Simulation summary

We ran GGA-PBEsol on Fe2Co3Ni3 (Pmmm) and found that its cell volume (8 atoms) is 84.76 Å³ and its volume per atom is 10.60 Å³.

When WSb2 (I4/mcm, tetragonal) is calculated with SevenNet-l3i5 (machine-learned potential), the unit cell volume is 256.4 Å³ and the number of formula units Z is 4.

We ran r²SCAN+U on Mn2NbO3F3 (P21) and found that its unit cell volume (Z = 2) is 229.7 Å³.

We ran GGA-PBE on RhHfSi (P-62m, hexagonal) and found that its conventional cell volume (9 atoms) is 143.5 Å³.

We ran GGA-PBEsol on BaAl2Si2O8 (P-3) and found that its conventional cell volume is 189.7 Å³, its number of atoms in the cell is 13 and its volume per atom is 14.59 Å³.

When wurtzite ZnTe (P63mc, hexagonal) is calculated with Stillinger-Weber (force field), the volume of the unit cell is 113.5 Å³, the number of formula units Z is 2 and the volume per atom is 28.39 Å³.

When ordered Ge0.5Si0.5O2 (Pmn21, orthorhombic) is calculated with rigid-ion Morse (force field), the conventional cell volume is 106.4 Å³, the number of atoms in the cell is 12 and the volume per atom is 8.868 Å³.

When PtCo2Fe (P4/mmm, tetragonal) is calculated with EAM (force field), the volume of the unit cell is 47.48 Å³ and the number of formula units Z is 1.

We ran r²SCAN on YMgAuO3 (P21/m) and found that its conventional cell volume is 164.9 Å³ and its number of atoms in the cell is 12.

We ran GGA-PBE on Sc3Ga2N5 (I4/mmm) and found that its unit cell volume is 217.4 Å³ and its number of formula units Z is 2.

When Pd3PtAs (C2/m, monoclinic) is calculated with r²SCAN, the unit cell volume is 321.1 Å³ and the number of formula units Z is 4.

When PaCeBa2P4 (P2/m, monoclinic) is calculated with r²SCAN+rVV10, the cell volume V is 228.5 Å³ and the number of atoms in the cell is 8.

We ran r²SCAN+rVV10 on LaNaSe2 (R-3m, rhombohedral) and found that its volume of the unit cell (hexagonal axes) is 336.4 Å³ and its number of formula units Z is 3.

When kesterite-type ZnCu2SiSe4 is calculated with r²SCAN+rVV10, the conventional cell volume (Z = 2) is 333.6 Å³.

When Cu4Au (I4/m, tetragonal) is calculated with GGA-PBEsol, the conventional cell volume is 125.4 Å³ and the number of atoms in the cell is 10.

We ran GGA-PBE on PtTl2F6 (P-3m1, trigonal) and found that its cell volume V (Z = 1) is 162.5 Å³.

We ran r²SCAN+D4 on Sc2TeO6 (P321) and found that its volume of the unit cell is 317.2 Å³ and its number of atoms in the cell is 27.

When In6WO12 (R-3) is calculated with TPSS, the cell volume V (hexagonal axes, 57 atoms) is 720.7 Å³ and the volume per atom is 12.64 Å³.

When SnTi2S5Se (P3m1, trigonal) is calculated with r²SCAN+D3(BJ), the conventional cell volume (Z = 1) is 188.6 Å³.

When CsCl-type GaRh is calculated with GGA-PBEsol, the volume of the unit cell is 26.86 Å³ and the number of atoms in the cell is 2.

When SiTe4 (P-4) is calculated with r²SCAN, the volume of the unit cell is 184.1 Å³ and the number of atoms in the cell is 5.

We ran r²SCAN on SnIn2Au2Ag7 (Imm2, orthorhombic) and found that its unit cell volume is 451.7 Å³ and its number of formula units Z is 2.

When SnTiBa2Se6 (Fm-3m, cubic) is calculated with HSE, the conventional cell volume (40 atoms) is 1104 Å³.

We ran r²SCAN+rVV10 on Ga2ZnGeAs4 (I-4, tetragonal) and found that its unit-cell volume is 357.9 Å³ and its number of formula units Z is 2.